First-principles data

At the DFT-PBE level, Sn9Pd2Cs4 (I4) shows a volume of 50.5 Å³/atom.

According to DFT-r2SCAN, a (010) slab of TlMgSc (Cmmm) has a surface energy of 0.78 J/m2.

According to r²SCAN+rVV10, TlNaO2 (R-3m) has an electron effective mass of 0.25 m_e.

According to r²SCAN+rVV10, Li2(OH)F (I4mm) has a density of 1.55 g/cm³, an energy above competing phases of 64 meV/atom and a cohesive energy of 4.07 eV/atom.